Within r²SCAN+rVV10, C14H24Pb2 in C2/m is found to have a unit cell volume of 861.2 Å³, a number of atoms in the cell of 80 and a volume per atom of 10.77 Å³. Y4Ir3Ga in Pmm2 was studied in DFT-r2SCAN, where its conventional cell volume equals 176.0 Å³, its number of atoms in the cell equals 8 and its volume per atom equals 22.00 Å³. PZT 60/40 in R3m was studied in DFT-r2SCAN, where its cell volume V (hexagonal axes, 75 atoms) equals 1036 Å³. InAl3Te6 in P1 was studied in DFT-r2SCAN, where its conventional cell volume equals 338.7 Å³ and its number of formula units Z equals 1. Within r²SCAN+D3(BJ), Zr3TiSe8 in R-3m is found to have a cell volume (hexagonal axes) of 912.6 Å³ and a number of formula units Z of 3. AlN in F-43m was studied in DFT-r2SCAN, where its unit-cell volume (8 atoms) equals 83.84 Å³. WPt3 in I4/mmm was studied in HISS, where its unit cell volume (8 atoms) equals 119.1 Å³. ordered SrSe0.5S0.5 in P4/mmm was studied in LAK, where its unit cell volume (4 atoms) equals 119.5 Å³. NbIn31Sn15SbTe16 in P1 was studied in r²SCAN+rVV10, where its conventional cell volume equals 2287 Å³ and its number of formula units Z equals 1. LaNi3Cu2Ge3 in Cmcm was studied in DFT-r2SCAN, where its unit cell volume equals 551.9 Å³, its number of atoms in the cell equals 36 and its volume per atom equals 15.33 Å³. Within PET-OMAD-S (machine-learned potential), Cs3RbTe4 in Pm is found to have a conventional cell volume of 331.5 Å³ and a number of formula units Z of 1. Within DFT-PBEsol, Pt10SnGe in P-1 is found to have a unit-cell volume of 184.7 Å³ and a number of formula units Z of 1.